Computed values

DFT (r2SCAN) run on La5Ga2Te (space group I4/mcm) finished: bulk modulus = 42 GPa
DFT (r2SCAN) run on Ta5ScC6 (space group C2/m) finished: bulk modulus = 312 GPa
DFT (r2SCAN) run on SrBa2C6F5 (space group P6_3/mmc) finished: bulk modulus = 109 GPa
DFT (r2SCAN) run on In5V2Ti4 (space group P2/m) finished: bulk modulus = 94 GPa